Computed values

r²SCAN+U run on Cr1 Mn3 O6 (Ia3̄) finished: energy gain of noncollinear order over the lowest collinear state = 0.8 meV per magnetic atom, noncollinear stabilization energy with the crystal structure held fixed = 0.0 meV per magnetic atom, energy lowering from the trial's own spin structure to the most stable one found, whether collinear or non-collinear = 0.8 meV per magnetic atom, relative spin angle θ for the closest neighbors that are not collinear = 35 °, m_net per magnetic atom (spins free to rotate) = 0.00 Bohr magnetons, μ₀M (noncollinearity allowed) = 0.00 T